Simulation summary

* MnRhIrSi in F-43m: optPBE-vdW magnetic moment 4.80 μB/formula unit